orthorhombic InMgBa (Imm2) by DFT-r2SCAN -> In quadrupolar coupling magnitude 138 MHz, highest In NQR frequency 23.0 MHz
F-43m AlSb(110) on R-3c AlF3(11-20) by r2SCAN+rVV10 with HSE06 band edges -> valence-band edge of AlSb above that of AlF$_{3}$ 7.66 eV, conduction-band edge of AlSb above that of AlF$_{3}$ -1.54 eV
cubic InFe$_{4}$Nb (F$\bar{4}$3m) by DFT-r2SCAN -> per-atom electron population of the occupied Nb(4d) states 4.4, centre of gravity of the occupied Nb 4d states with respect to the Fermi energy -2.59 eV, per-atom electron population of the occupied Fe(3d) states 6.8, centre of gravity of the occupied Fe 3d states with respect to the Fermi energy -2.54 eV, per-atom electron population of the occupied In(5s) states 1.2, centre of gravity of the occupied In 5s states with respect to the Fermi energy -7.00 eV
orthorhombic CdNaSb (Pnma), at T = 300 K by r2SCAN+rVV10 -> frequency below which phonons contribute 50% of κ$_{L}$ 28 cm-1, frequency below which phonons contribute 90% of κ$_{L}$ 76 cm-1
tetragonal NiAcSrO$_{4}$ (I4mm) by r2SCAN+U -> theoretical band-gap energy (incl. SOC) 0.00 eV
rhombohedral InF$_{3}$ (R$\bar{3}$c), $\mathrm{In_{i}}$, at the defect's most favorable μ limit by r2SCAN with HSE06 band edges (remark: further charges may be stable) -> defect formation energy at mid-gap -3.11 eV
rhombohedral AuSr$_{4}$O$_{6}$ (R$\bar{3}$c) by DFT-r2SCAN -> total magnetic moment per atom 0.09 μB per atom
monoclinic Hf$_{3}$Ca$_{2}$O$_{8}$ (C2/m), at T = 300 K by DFT-r2SCAN -> frequency below which phonons contribute 50% of κ$_{L}$ 53 cm-1, frequency below which phonons contribute 90% of κ$_{L}$ 158 cm-1
orthorhombic MgSrSi(100) surface (Pnma), Sr-terminated, with Mg beneath by DFT-r2SCAN -> isotropic part of the surface stress tensor (positive for tension) 0.9 N/m
triclinic Fe$_{2}$(C$_{2}$O$_{4}$)(HPO$_{4}$)$_{2}$·2H$_{2}$O (P$\bar{1}$) by DFT-HSE06 -> size of the largest magnetic moment inside any iron atomic sphere 4.02 μ_B, size of the largest magnetic moment inside any oxygen atomic sphere 0.10 μ_B
TiMoAs2 (P-3m1) by DFT-r2SCAN -> plasma energy 3.05 eV, rms Fermi velocity ⟨v_F²⟩^(1/2) 3.60 ×10⁵ m/s, ρλ 20.0 ×10⁻¹⁶ Ω m², ω$_{p}$,min 2.84 eV, max. plasma freq. 3.16 eV, resistivity × MFP along the best axis 18.8 ×10⁻¹⁶ Ω m²
trigonal InPbCsCl$_{6}$ (P312), biaxial ε$_{∥}$ = +0.75%, (0001) plane by DFT-PBEsol -> V/N 36.1 Å³ per atom
trigonal ordered Sr$_{0.5}$Ca$_{0.5}$AgGa (P$\bar{3}$m1) by HSE12s+SOC -> theoretical band-gap energy 0.00 eV
trigonal ordered PbSi$_{0.5}$Ge$_{1.5}$ (P3m1) by MS0 -> E$_{f}$ 0.29 eV atom⁻¹
Ta10Ga6N (P-31m) by DFT-r2SCAN -> closest Ta–N contact distance 2.22 Å, shortest Ta–Ta distance 2.62 Å, closest Ta–Ga contact distance 2.67 Å
Pm-3m AuZn(110) on P-3m1 HfS2(0001) by r2SCAN+rVV10 -> shortest distance across the interface 2.46 Å, interfacial dipole energy -0.30 eV